Calculated properties

At the r2SCAN+rVV10 level, SSb in #164 shows a closest Sb–S contact distance of 2.67 angstrom and a nearest-neighbour Sb–Sb distance of 2.83 angstrom.
At the DFT-r2SCAN level, intermetallic RuIr2 in #71 shows a nearest-neighbour Ir–Ir distance of 2.68 angstrom and a closest Ru–Ir contact distance of 2.70 angstrom.
According to DFT-r2SCAN, intermetallic YMg2Sn2 in #63 has a closest Mg–Sn contact distance of 2.97 angstrom, a nearest-neighbour Sn–Sn distance of 3.13 angstrom and a closest Y–Sn contact distance of 3.20 angstrom.
According to DFT-r2SCAN, intermetallic Sr2RhIr in #38 has a closest Rh–Ir contact distance of 2.40 angstrom, a closest Sr–Rh contact distance of 3.04 angstrom and a closest Sr–Ir contact distance of 3.06 angstrom.
According to DFT-r2SCAN, Cr3Fe3GeAs2 in P-62m has a closest Fe–As contact distance of 2.40 angstrom, a closest Fe–Ge contact distance of 2.44 angstrom and a closest Cr–Ge contact distance of 2.60 angstrom.
At the DFT-r2SCAN level, strontium magnesium uranium sulfide (Sr2MgUS5) in #36 shows a closest Mg–S contact distance of 2.38 angstrom, a closest U–S contact distance of 2.68 angstrom and a closest Sr–S contact distance of 2.96 angstrom.
According to r2SCAN+U, CrGdO6Te in #163 has a closest Te–O contact distance of 1.93 angstrom, a closest Cr–O contact distance of 1.99 angstrom and a closest Gd–O contact distance of 2.34 angstrom.
At the r2SCAN+rVV10 level, C3H12BN (borane trimethylamine complex) in #14 shows a closest H–N contact distance of 1.02 angstrom, a closest C–H contact distance of 1.09 angstrom and a closest H–B contact distance of 1.21 angstrom.